Simulation summary

Cs2Rh2NiS4 [Cmcm]; GGA-PBEsol; cell volume V (Z = 4): 874.8 Å³
AuHgCd2 [I4/mmm]; r²SCAN; cell volume V: 165.8 Å³; number of atoms in the cell: 8